NiCoGaO4 (space group P4_122), at 300 K | r²SCAN+U | size of cubic forces relative to harmonic forces in per cent for classical thermal motion 15 | percentage share of four-phonon interactions in the scattering of heat-conducting phonons 2 | percentage of lattice thermal conductivity from wave-like tunnelling 1
monoclinic HfO2 (space group P21/c), Lu on Hf's site next to Y on Hf's site | DFT-r2SCAN | (0/2−) charge transition level above the VBM 0.28 eV
AsTe2 (space group C2/m) | r²SCAN+D4 | barrier height for layer gliding 2.39 meV/Å²
Sc6ZrSn (space group P4/mmm) | DFT-r2SCAN | volume-normalized absorption cross section of a small nanosphere in water (400–700 nm) 20 μm²/μm³ | volume-normalized absorption cross section of a small nanosphere in water (700–1350 nm) 5.5 μm²/μm³